DFT results

We ran PET-MAD-S 1.6+D3(BJ) (machine-learned potential) on a sheet of SnZnSe2 in R3m (1 layer) and found that its cleavage energy is 0.31 J/m².

When an ultrathin sheet of ordered W0.5Mo0.5Te2 in #31 (2 layers thick) is calculated with r²SCAN+rVV10, the cleavage energy is 0.35 J/m².